DFT results

r²SCAN+D3(BJ) predicts that 1T-tantalum(IV) sulfide (P-3m1) has a conventional cell volume of 57.94 Å³, a number of formula units Z of 1 and a volume per atom of 19.31 Å³.
DFT-r2SCAN gives SiC (Cm) a unit-cell volume (Z = 12) of 256.0 Å³.
SevenNet-l3i5 (machine-learned potential) predicts that GeTiO3 (Pm-3m) has a conventional cell volume of 58.44 Å³ and a number of atoms in the cell of 5.
optB88-vdW gives ordered Sn0.5Ge0.5O (Cmc2_1) a conventional cell volume of 271.9 Å³ and a number of atoms in the cell of 16.
DFT-r2SCAN predicts that Na3CrBr6 (P-31c) has a conventional cell volume of 574.3 Å³ and a number of atoms in the cell of 20.
DFT-PBEsol predicts that sodium hexafluorotantalate (R-3m) has a conventional cell volume (hexagonal axes) of 395.9 Å³, a number of formula units Z of 3 and a volume per atom of 16.50 Å³.
r²SCAN+rVV10 gives KAuBrCl2 (C2/m) a cell volume V (Z = 4) of 574.6 Å³.
PET-OMat-S (machine-learned potential) predicts that titanium mononitride (P6_3/mmc) has a volume of the conventional unit cell of 38.32 Å³ and a number of formula units Z of 2.